Simulation summary

Calculations on La2O3–Y2O3–Al2O3 glass (73 mol% La2O3, 18 mol% Y2O3, 9 mol% Al2O3) with r2SCAN+rVV10 (remark: a learned potential made the glass) yield a Cahill–Pohl κ_min at 300 K of 0.74 W m-1 K-1, a high-temperature amorphous limit of thermal conductivity (Cahill–Pohl) of 0.80 W m-1 K-1, a longitudinal sound velocity of 4.62 km/s and a shear wave velocity of 2.28 km/s.
Calculations on SnO2–Al2O3 glass (88.3 mol% SnO2, 11.7 mol% Al2O3) with r2SCAN+rVV10 (remark: a learned potential made the glass) yield a Cahill–Pohl κ_min at 300 K of 1.0 W m-1 K-1, a high-temperature amorphous limit of thermal conductivity (Cahill–Pohl) of 1.2 W m-1 K-1, a longitudinal sound velocity of 5.47 km/s and a shear wave velocity of 2.84 km/s.
Calculations on SnO2–In2O3–Al2O3 glass (78.8 mol% SnO2, 15.8 mol% In2O3, 5.5 mol% Al2O3) with r2SCAN+rVV10 (remark: a learned potential made the glass) yield a Cahill–Pohl κ_min at 300 K of 0.95 W m-1 K-1, a high-temperature amorphous limit of thermal conductivity (Cahill–Pohl) of 1.1 W m-1 K-1, a longitudinal sound velocity of 5.23 km/s and a shear wave velocity of 2.65 km/s.
With r2SCAN+rVV10, we obtain for Bi2O3–SiO2–Nb2O5 glass (59.5 mol% Bi2O3, 27.6 mol% SiO2, 12.9 mol% Nb2O5) (remark: a learned potential made the glass) a Cahill–Pohl κ_min at 300 K of 0.53 W m-1 K-1, a high-temperature amorphous limit of thermal conductivity (Cahill–Pohl) of 0.55 W m-1 K-1, a longitudinal sound velocity of 2.99 km/s and a shear wave velocity of 1.64 km/s.
With r2SCAN+rVV10, we obtain for ZrO2–TiO2–Al2O3–HfO2 glass (74.3 mol% ZrO2, 14.7 mol% TiO2, 4.7 mol% Al2O3, 6.3 mol% HfO2) (remark: a learned potential made the glass) a Cahill–Pohl κ_min at 300 K of 1.1 W m-1 K-1, a high-temperature amorphous limit of thermal conductivity (Cahill–Pohl) of 1.3 W m-1 K-1, a longitudinal sound velocity of 6.02 km/s and a shear wave velocity of 3.15 km/s.
With r2SCAN+rVV10, we obtain for TiO2–Al2O3–HfO2 glass (60 mol% TiO2, 25 mol% Al2O3, 15 mol% HfO2) (remark: a learned potential made the glass) a Cahill–Pohl κ_min at 300 K of 1.2 W m-1 K-1, a high-temperature amorphous limit of thermal conductivity (Cahill–Pohl) of 1.5 W m-1 K-1, a longitudinal sound velocity of 6.39 km/s and a shear wave velocity of 3.44 km/s.
With r2SCAN+rVV10, we obtain for In2O3–ZnO–SnO2 glass (26.6 mol% In2O3, 41.8 mol% ZnO, 31.6 mol% SnO2) (remark: a learned potential made the glass) a Cahill–Pohl κ_min at 300 K of 0.92 W m-1 K-1, a high-temperature amorphous limit of thermal conductivity (Cahill–Pohl) of 1.0 W m-1 K-1, a longitudinal sound velocity of 5.08 km/s and a shear wave velocity of 2.50 km/s.
With r2SCAN+rVV10, we obtain for In17Sb12Te63Se8 glass (at.%) (remark: a learned potential made the glass; its conductivities tend to be high) a Cahill–Pohl κ_min at 300 K of 0.24 W m-1 K-1, a high-temperature amorphous limit of thermal conductivity (Cahill–Pohl) of 0.25 W m-1 K-1, a longitudinal sound velocity of 2.30 km/s and a shear wave velocity of 1.23 km/s.
With r2SCAN+rVV10, we obtain for Al0.5Hf0.39Sc0.11O0.73N0.65 glass (remark: a learned potential made the glass) a Cahill–Pohl κ_min at 300 K of 1.1 W m-1 K-1, a high-temperature amorphous limit of thermal conductivity (Cahill–Pohl) of 1.3 W m-1 K-1, a longitudinal sound velocity of 5.79 km/s and a shear wave velocity of 3.09 km/s.
With r2SCAN+rVV10, we obtain for In16As7Se77 glass (at.%) (remark: a learned potential made the glass; its conductivities tend to be high) a Cahill–Pohl κ_min at 300 K of 0.29 W m-1 K-1, a high-temperature amorphous limit of thermal conductivity (Cahill–Pohl) of 0.29 W m-1 K-1, a longitudinal sound velocity of 2.38 km/s and a shear wave velocity of 1.29 km/s.
With r2SCAN+rVV10, we obtain for HfO2–Lu2O3 glass (78 mol% HfO2, 22 mol% Lu2O3) (remark: a learned potential made the glass) a Cahill–Pohl κ_min at 300 K of 0.86 W m-1 K-1, a high-temperature amorphous limit of thermal conductivity (Cahill–Pohl) of 0.94 W m-1 K-1, a longitudinal sound velocity of 4.50 km/s and a shear wave velocity of 2.37 km/s.
Calculations on amorphous Si72Y28 oxynitride with 52% N with r2SCAN+rVV10 (remark: a learned potential made the glass) yield a Cahill–Pohl κ_min at 300 K of 1.2 W m-1 K-1, a high-temperature amorphous limit of thermal conductivity (Cahill–Pohl) of 1.5 W m-1 K-1, a longitudinal sound velocity of 7.11 km/s and a shear wave velocity of 3.89 km/s.
Calculations on Bi2O3–Al2O3–ZnO glass (55.8 mol% Bi2O3, 21.2 mol% Al2O3, 23 mol% ZnO) with r2SCAN+rVV10 (remark: a learned potential made the glass) yield a Cahill–Pohl κ_min at 300 K of 0.58 W m-1 K-1, a high-temperature amorphous limit of thermal conductivity (Cahill–Pohl) of 0.60 W m-1 K-1, a longitudinal sound velocity of 3.23 km/s and a shear wave velocity of 1.79 km/s.
With r2SCAN+rVV10, we obtain for amorphous Hf52Al31Si17 oxide (remark: a learned potential made the glass) a Cahill–Pohl κ_min at 300 K of 1.0 W m-1 K-1, a high-temperature amorphous limit of thermal conductivity (Cahill–Pohl) of 1.2 W m-1 K-1, a longitudinal sound velocity of 5.42 km/s and a shear wave velocity of 2.89 km/s.
With r2SCAN+rVV10, we obtain for amorphous Sn52In20W18Zn10 oxide (remark: a learned potential made the glass) a Cahill–Pohl κ_min at 300 K of 0.82 W m-1 K-1, a high-temperature amorphous limit of thermal conductivity (Cahill–Pohl) of 0.89 W m-1 K-1, a longitudinal sound velocity of 4.36 km/s and a shear wave velocity of 2.31 km/s.
With r2SCAN+rVV10, we obtain for Ta2O5–SiO2–Al2O3–TiO2 glass (38.1 mol% Ta2O5, 28.4 mol% SiO2, 11.2 mol% Al2O3, 22.4 mol% TiO2) (remark: a learned potential made the glass) a Cahill–Pohl κ_min at 300 K of 0.86 W m-1 K-1, a high-temperature amorphous limit of thermal conductivity (Cahill–Pohl) of 0.94 W m-1 K-1, a longitudinal sound velocity of 4.45 km/s and a shear wave velocity of 2.53 km/s.